compound  space group  method  result
CaSi5P5F2  No. 164  r2SCAN+rVV10  volume of the unit cell 983.8 Å³; number of atoms in the cell 52
NiV5  No. 2  HSE06 hybrid DFT  volume of the unit cell 75.34 Å³; number of atoms in the cell 6; volume per atom 12.56 Å³